Simulation summary

Q: What does r2SCAN+U shifted to the HSE06 gap give for cubic Na3Co(CO3)2Cl [#203]?
A: The threshold energy for direct absorption of 10 per micrometer is 6.16 eV, the absorption coefficient at 589 nm from direct transitions is 0.00 per μm and the theoretical maximum power conversion efficiency of a 0.5 μm thick solar cell from direct absorption is 0.0 %.

Task: estimate the DFT-r2SCAN result for a (11-1) slab of lanarkite-type dilead molybdate (terminated by Pb over O).
Answer: mean tensile surface stress (τ_11 + τ_22)/2 0.4 N/m